Simulation summary

B20 CrGe (P213), at 9 GPa; TASK; density of states within about 0.2 eV of the Fermi level: 0.536 states/eV per atom; spin polarisation near the Fermi level: -22.34 %; largest spin moment on one atom: 2.043 μB